Calculated properties

[WC] hexagonal AgHgAl2O4 (space group #187): calculated band gap = 0.0 eV